{"formula": "Nb3Mo3Ge2Si", "sg": "P-62m, no. 189", "xc": "SevenNet-0 (machine-learned potential)", "average volume per atom [Å3/atom]": 16.2}
{"formula": "KMnSb (potassium manganese antimonide)", "sg": "P4/nmm, no. 129", "xc": "r²SCAN+rVV10", "largest phonon frequency in the Brillouin zone [cm⁻¹]": 203, "highest longitudinal-optic mode frequency at the Brillouin zone centre [cm⁻¹]": 203, "mean vibrational frequency [cm⁻¹]": 124, "Debye temp. (from avg. phonon frequency) [K]": 237, "largest phonon DOS gap [cm⁻¹]": 0, "phonon zero-point energy EZP [meV/atom]": 23.0}
{"formula": "monoclinic WO3", "sg": "P21/c", "observed": "formation enthalpy = -201.45 kcal/mol (298 K, yellow form)", "xc": "SCAN", "E_f [eV atom⁻¹]": -2.28}
{"formula": "CsCuHfS3 (cesium copper hafnium sulfide)", "sg": "Cmcm, no. 63", "xc": "DFT-r2SCAN", "principal EFG component Vzz at the Cs site [×10²¹ V/m²]": 9.53, "electric field gradient asymmetry η at the cesium nucleus": 0.76, "Cs quadrupolar coupling constant CQ (absolute value) [MHz]": 0.790, "highest pure quadrupole resonance frequency of cesium [MHz]": 0.159, "principal EFG component Vzz at the Cu site [×10²¹ V/m²]": 0.73, "electric field gradient asymmetry η at the copper nucleus": 0.23}
{"formula": "La4Pd2Au5 intermetallic", "sg": "P2/m, no. 10", "xc": "DFT-r2SCAN", "mean Bader charge on lanthanum atoms [e]": 1.61, "mean Bader charge on palladium atoms [e]": -0.89, "mean Bader charge on gold atoms [e]": -0.93}
{"formula": "monoclinic Li2TiO3", "xc": "DFT-HSE06", "high-frequency relative permittivity": 4.09, "index of refraction (n)": 2.02, "refractive index anisotropy (Δn)": 0.274, "sub-gap reflectivity R": 0.114, "αe [Å³ per formula unit]": 6.38}
{"formula": "GaGe2Sb", "sg": "I-42d, no. 122", "case": "neutral vacancy on the Sb sublattice, 32-atom cell", "xc": "DFT-r2SCAN", "density of electronic states g(E) within roughly 0.4 eV on either side of the Fermi level [states/eV per atom]": 0.184}
{"formula": "YZrBe2Si2 (yttrium zirconium beryllium silicide)", "sg": "P-3m1, no. 164", "xc": "DFT-r2SCAN", "average vacancy-set energy [eV]": 2.71}
{"formula": "C7H3AgN2O6", "sg": "P21/c, no. 14", "xc": "r²SCAN+rVV10 shifted to the HSE06 gap", "calculated absorption edge offset above Eg [eV]": 0.04, "E_onset (direct absorption, α = 10/μm) [eV]": 4.15, "direct optical absorption coefficient α at λ = 589 nm [per μm]": 0.00, "photovoltaic efficiency limit of a 0.5 μm film from direct optical transitions [%]": 12.1}
{"formula": "La5Ni2PtGa2Si3BrF", "sg": "R3m, no. 160", "xc": "r²SCAN+rVV10", "Wulff-shape surface energy Σγ_hkl A_hkl/ΣA_hkl [J m-2]": 0.65, "relative area of the most exposed facet family in the Wulff construction [%]": 64, "flatness of the equilibrium crystal habit": 3.71, "elongation of the Wulff shape": 1, "Wulff shape sphericity Ψ": 0.70, "formation energy ΔEf for a 5 nm crystallite [eV atom⁻¹]": -1.143}
{"formula": "(NH4)2Cd(NH3)2(C2O4)Cl2", "sg": "P-1, no. 2", "xc": "r²SCAN+rVV10", "STH level depth [eV]": 3.60, "EST (hole) [eV]": 1.01}
{"formula": "CeNiSi2 (cerium nickel silicide)", "sg": "Cmcm, no. 63", "xc": "DFT-r2SCAN", "net magnetization [Bohr magnetons per atom]": 0.00}
{"formula": "YBr3 (yttrium bromide)", "sg": "R-3, no. 148", "xc": "r²SCAN+D3(BJ)", "average volume per atom [Å3/atom]": 34.7}
{"formula": "LaTa3O9 (lanthanum tantalum oxide)", "sg": "Pnma, no. 62", "case": "Mn substitutional on Ta, site 4a at 0 0 0", "xc": "r²SCAN with HSE06 band edges", "remark": "further charges may be stable", "unpaired electron number in the q = 0 state": 2, "unpaired electron number in the q = -1 state": 3, "unpaired electron number in the q = -2 state": 4, "unpaired electron number in the q = -3 state": 5}
{"formula": "hexagonal MoS2(0001) grown on GdTaO4(001)", "xc": "r²SCAN+rVV10 with HSE06 band edges", "remark": "4f levels left out", "ΔEv (MoS2 relative to GdTaO4) [eV]": 2.67, "ΔEc (MoS2 relative to GdTaO4) [eV]": -1.49}
{"formula": "ThRhSi3", "sg": "I4mm", "xc": "DFT-r2SCAN", "modulus of rigidity (G) [GPa]": 67, "Young modulus [GPa]": 172}
{"formula": "Sc4NCl5", "sg": "C2/m, no. 12", "xc": "DFT-r2SCAN", "small-sphere absorption in water over the 400–700 nm range [μm²/μm³]": 31, "small-sphere absorption in water over the 700–1350 nm range [μm²/μm³]": 9.8}
{"formula": "non-crystalline (SnO2)0.65(GeO2)0.22(ZnO)0.13", "xc": "r²SCAN+rVV10", "remark": "a learned potential made the glass", "minimum thermal conductivity κ_min at 300 K from the Cahill model [W/m-K]": 0.92, "Cahill-Pohl minimum thermal conductivity at high temperature [W/m-K]": 1.0, "longitudinal sound velocity [km s⁻¹]": 4.90, "shear wave speed [km s⁻¹]": 2.64}
{"formula": "PbTe2 (lead telluride)", "sg": "Pa-3, no. 205", "case": "(110) surface plane, terminated by a half layer of Pb2Te2 over Te, from the bulk band edges", "xc": "DFT-HSE06", "surface electron affinity χ [eV]": 3.55}
{"formula": "Ti3Co2Ga intermetallic", "sg": "P4/mmm, no. 123", "xc": "DFT-r2SCAN", "E_f [eV atom⁻¹]": -0.42}
{"formula": "Ba7CdTa32O88 (barium cadmium tantalum oxide)", "sg": "P312, no. 149", "xc": "DFT-HSE06", "calculated fundamental gap including spin–orbit effects [eV]": 4.77}
{"formula": "monazite-type SrSeO4", "case": "positive charge carriers (holes)", "xc": "r²SCAN + spin-orbit coupling", "remark": "The holes are so heavy that they may hop rather than move in bands, which the calculation assumes", "S (600 K, doping 1e+18 cm⁻³) [uV/K]": 823, "S (600 K, doping 1e+19 cm⁻³) [uV/K]": 625, "S (600 K, doping 1e+20 cm⁻³) [uV/K]": 426, "S (600 K, doping 1e+21 cm⁻³) [uV/K]": 228}
{"formula": "La7Sc intermetallic", "sg": "Fm-3m, no. 225", "xc": "DFT-r2SCAN", "average volume per atom [Å3/atom]": 35.2}
{"formula": "Ba3OSe2", "sg": "P-3m1, no. 164", "xc": "DFT-HSE06", "crystallographic density Dx [g/cm3]": 5.310, "mean nearest-neighbor separation [Å]": 3.081, "lattice constant a [Å]": 4.393, "c-axis lattice parameter [Å]": 10.96, "mean distance d_avg of the 6 nearest atoms from the Se site [Å]": 3.239}